CdRb₂GeSe₄ [I-4, No. 82], +1.5% shear strain between [100] and [001] / DFT-r2SCAN / hole effective mass mh* harmonically averaged over directions: 0.805 m_e / strain energy: 0.210 meV atom⁻¹ / shear stress: 0.146 GPa
SnGeSeTe [R3m] / DFT-PBEsol (remark: doubtful) / hole effective mass mh* harmonically averaged over directions: 0.185 m_e